Calculated properties

We ran r²SCAN on Pt5Fe3 in Ibam, no. 72 and found that its DOS(E_F) is 0.52 per eV per atom.
When β-NiZrH in Cmcm, no. 63 is calculated with r²SCAN, the DOS(E_F) is 0.47 per eV per atom.